Computed values

Within r²SCAN, HfRhPdSn (space group #216) is found to have a PDOS(EF) of hafnium 5d orbitals per eV per atom of Hf of 0.65, a PDOS(EF) of rhodium 4d orbitals per eV per atom of Rh of 0.52, a PDOS(EF) of palladium 4d orbitals per eV per atom of Pd of 0.36, a PDOS(EF) of tin 5s orbitals per eV per atom of Sn of 0.033 and a PDOS(EF) of tin 5p orbitals per eV per atom of Sn of 0.40.

Sr2EuCu2NbO8 (space group I4/mcm) was studied in r²SCAN shifted to the HSE06 gap, where its calculated absorption onset energy minus bandgap equals 0.05 eV, its direct-transition absorption onset at α = 10 × 10⁴ cm⁻¹ equals 2.65 eV, its direct optical absorption coefficient α at λ = 589 nm equals 0.00 per μm and its ideal solar cell efficiency η (thickness L = 0.5 μm, direct absorption) equals 9.4 %.

Ca₃UO₆ (space group #148) (at T = 300 K) was studied in r²SCAN, where its κL along a in a single 100 nm grain equals 4.0 W/(m K), its lattice thermal conductivity κL of an individual 100 nm crystallite along the b axis equals 4.0 W/(m K) and its c-axis lattice thermal conductivity of a single 100 nm grain equals 3.6 W/(m K).

Within r²SCAN+rVV10, C22H28Br2N4O2PtS2 (space group P-1) is found to have an avg. Bader vol. (Br) of 35.6 Å3.

Li10PbSi2O10 (space group C2/m) was studied in r²SCAN, where its frequency of the highest phonon mode equals 1015 cm⁻¹, its maximum ωLO(Γ) equals 1015 cm⁻¹, its phonon band centre equals 433 cm⁻¹, its Debye temperature θD from the average phonon frequency equals 831 K, its largest phonon DOS gap equals 139 cm⁻¹ and its zero-point energy equals 80.5 meV atom⁻¹.

Ni2Cu4Al (space group R3m) was studied in HSE06, where its calculated bandgap equals 0.0 eV.

Within r²SCAN, Ca3UNp2N6 (space group C2/m) is found to have a cell volume per atom of 15 Å3/atom.

Within r²SCAN+rVV10 shifted to the HSE06 gap, NaPb₂InCl₆ (space group #146) is found to have an ordinary refractive index at 589 nm of 2.10 and a refractive index for 589 nm light polarised parallel to the c-axis of 2.11.